## orthorhombic ordered CdTe<sub>0.75</sub>S<sub>0.25</sub> in Pmm2, Li atom occupying a Cd lattice site, 1b site (0, 0.5, 0.06)
r²SCAN+rVV10 with HSE06 band edges results
acceptor ionization energy (0/-): 0.04 eV
charge-state transition level (0/-) under the CBM: 1.31 eV

## tetragonal Ag<sub>4</sub>F<sub>2</sub>S in I4/mmm
r²SCAN+D3(BJ) results
orientationally averaged effective hole mass (harmonic average): 0.799 m0

## orthorhombic AgAu<sub>3</sub>Cr<sub>2</sub>Pd<sub>2</sub> in Fmmm
DFT (LDA) results
near-Fermi-level density of states (DOS, window half-width ≈ 0.4 eV): 0.675 states/eV per atom
spin polarisation near the Fermi level: 77.40 %
largest single-site spin moment (m<sub>max</sub>): 3.567 μ_B

## monoclinic ordered Sn<sub>2.5</sub>Ge<sub>0.5</sub>Si<sub>2</sub>C in Cm, under biaxial strain of +1% in the (001) plane
DFT-r2SCAN results
theoretical E<sub>gap</sub>: 0.00 eV